DFT results

Compound & Space group & System & Functional & Remark & Result \\
\hline
ZnBiRbF$_6$ & P$\bar{3}$1c & - & r2SCAN shifted to the HSE06 gap + SOC & - & onset of direct absorption at 1 per μm 5.52 eV; theoretical onset above band gap 0.18 eV; onset of direct absorption at 10 per μm 5.52 eV; direct absorption at 589 nm 0.00 per μm; efficiency of an ideal solar cell 0.5 μm thick by direct absorption 0.0 % \\
Ag2GaAlO4 & P-3m1 & (10-11) surface, ending in half a plane of Ga over O, from the bulk band edges & r2SCAN meta-GGA & - & surface electron affinity 3.58 eV \\
hexagonal tungsten disilicide & P6$_2$22 & +0.5% uniaxial strain along [1-100] & MACE-MPA-0 (machine-learned potential) & - & energy relative to the unstrained cell 0.484 meV/atom; uniaxial stress, positive in tension 2.341 GPa \\
PdAg$_5$ & R32 & - & HSE06 hybrid DFT & - & lowest optical phonon at the zone centre (negative if imaginary) 69.82 cm⁻¹ \\
yavapaiite-type BaSnP$_2$O$_8$ & - & Al$_{Sn}$ & r2SCAN with HSE06 band edges & further charges may be stable & unpaired electrons (charge 0) 1; unpaired electrons (charge -1) 0.00 \\
Os$_2$NaK$_3$O$_8$ & P$\bar{3}$m1 & - & r2SCAN shifted to the HSE06 gap & - & refractive index at long wavelengths 1.87; electronic permittivity 3.48; refractive index at 589 nm 1.97; birefringence at long wavelengths 0.077; birefringence at 589 nm 0.078; onset of direct absorption at 1 per μm 2.50 eV \\
Ag$_6$BaAs$_2$ & P4/mmm & - & r2SCAN meta-GGA & - & mean Bader basin volume (Ba) 26.8 Å³; mean Bader basin volume (Ag) 18.7 Å³; mean Bader basin volume (As) 25.3 Å³ \\
ordered Mg$_{0.25}$Zn$_{0.75}$S & P$\bar{4}$3m & - & r2SCAN meta-GGA & - & field gradient's asymmetry (S) 0.00; quadrupole coupling size (S) 7.74 MHz; highest NQR line (S) 3.87 MHz \\
MnMg$_2$F$_6$ & P$\bar{3}$1m & - & r2SCAN meta-GGA & - & density 3.51 g/cm³; energy above competing phases 26 meV/atom; cohesive energy 4.82 eV/atom \\
Hf3WO8 & P-4m2 & - & DFT-LDA & - & density of states within about 0.4 eV of the Fermi level 0.322 states/eV per atom \\
amorphous Zn72Si28 oxide & - & - & r2SCAN meta-GGA & a learned potential made the glass & static dielectric constant 9.373 \\
InPd$_4$Sb$_3$ & Imm2 & - & r2SCAN meta-GGA & metallic, and in good metals electrons carry most of the heat & bulk over shear modulus 3.56; longitudinal sound speed 4.16 km/s; transverse sound speed 1.88 km/s; mean sound speed 2.12 km/s; Debye temperature 231 K; minimum lattice thermal conductivity 0.59 W/(m K) \\
MnCr2Ti3(PO4)6 & P1 & - & r2SCAN+U shifted to the HSE06 gap & - & refractive index at long wavelengths 1.86; electronic permittivity 3.46; refractive index at 589 nm 1.72; birefringence at long wavelengths 0.070; birefringence at 589 nm 0.332; onset of direct absorption at 1 per μm 1.84 eV \\
MoWNbTa & P4mm & - & DFT (PBEsol) & - & formation energy -0.12 eV per atom \\
Ga$_2$NiAc & Cmmm & - & r2SCAN meta-GGA & - & reflectance (450 nm) 43 %; reflectance (550 nm) 46 %; reflectance (633 nm) 51 %; reflectance (650 nm) 52 % \\
interface between Rh$_2$Sb and β-Ga$_2$O$_3$(001) & - & - & r2SCAN with HSE06 band edges & this method failed its lab check & electron barrier 1.33 eV; hole barrier 2.86 eV \\